Simulation summary

[HSEsol] ZnSiP2 (No. 33): calculated smallest valence-to-conduction band separation at the same k-point = 2.12 eV, ρ = 3.45 g/cm³, decomposition energy (negative if stable) = 6 meV/atom; vs measured: ZnSiP2 (I-42d): smallest direct gap = 3.03 eV (80 K, thermoreflection), density = 3.39 g/cm³ (X-ray)
[r2SCAN] NaCu3S2 (No. 227): volume = 17.3 Å³ per atom
[LDA] Ta2MoN3 (No. 187): average DOS within approximately ±0.2 eV of the Fermi level = 0.383 states/eV per atom
[r2SCAN] YMoC (C2/m): magnetic moment = 0.00 μ_B/atom
[PBE] Ca4Eu2Mg3 (No. 140): bulk elastic modulus = 20 GPa
[r²SCAN+rVV10] CdIn2Te4 (No. 121): calculated Kane energy at the minimum direct band gap = 4.64 eV, calculated offset of the absorption edge above E_g = 0.16 eV
[PBEsol] monteponite (CdO), -0.75% equibiaxial strain in (111): cell length a = 4.680 angstrom, ρ = 8.324 g/cm³, average distance from each atom to its closest neighbor = 2.340 angstrom, minimum first-shell coordination distance d_min of Cd = 2.340 angstrom, longest Cd bond length in the first coordination shell = 2.340 angstrom, strain component in the direction normal to (111) = 0.820 %; vs measured: unstrained CdO (Fm-3m): a = 4.7 Å, density = 8.15 g/cm³ (293 K, crystalline)
[r²SCAN+rVV10] TlAgSe (No. 129): m_h* along the heaviest direction = 2.54 m_e, splitting between the top two valence bands at the VBM = 1.09 eV, closest approach in energy of the next band to the lowest conduction band in the vicinity of the CBM = 1.89 eV, smallest energy separation to the next band among states near the valence band maximum = 0.48 eV, larger of the average electron and hole effective masses = 0.56 m_e, electron vs. hole anisotropy contrast = 3.1
[PBE] Al4P2S3 (P-6m2): stiffness matrix element C33 = 124.7 GPa, stiffness matrix element C44 = 7.84 GPa
[r2SCAN] PrAcN2 (No. 186) (remark: 4f moments left out): magnetic moment = 0.00 μ_B/atom
[r2SCAN] KCr2SbO6 (P63/m): magnetic moment = 0.00 μ_B/atom
[r2SCAN] YNiH4 (Cmcm): ρ = 5.15 g/cm³, decomposition energy (negative if stable) = -17 meV/atom, E_coh per atom = 3.56 eV atom⁻¹, total DOS at the Fermi energy = 0.14 per eV per atom
[r2SCAN] ZnInSnN3 (No. 9): volume = 14.2 Å³ per atom
[r²SCAN+rVV10] K3WOHS4 (No. 31): volume = 24.2 Å³ per atom
[PBEsol] Li4Zn3CdAs4 (No. 215): volume = 17.8 Å³ per atom
[r2SCAN] BaTa2O3(AsO4)2 (Cm): ρ = 5.52 g/cm³, decomposition energy (negative if stable) = 7 meV/atom, E_coh per atom = 5.88 eV atom⁻¹